When NbSiSe [P4/nmm] is calculated with optPBE-vdW, the unit cell volume is 115.2 Å³, the number of formula units Z is 2 and the volume per atom is 19.21 Å³. When RbIBr$_2$ [R-3m] is calculated with DFT-PBEsol, the unit cell volume (hexagonal axes) is 637.3 Å³ and the number of atoms in the cell is 12. We ran PET-OMAD-S (machine-learned potential) on BeSnP2 [I-42d] and found that its unit cell volume (Z = 4) is 312.3 Å³. When AgMg$_2$Sc [F-43m] is calculated with DFT-r2SCAN, the unit-cell volume is 321.0 Å³ and the number of formula units Z is 4.